DFT results

Au4 Cu1 Hf1 in C2/m by DFT (r2SCAN) => ρλ product along the least favorable axis 17.2 ×10⁻¹⁶ Ω m²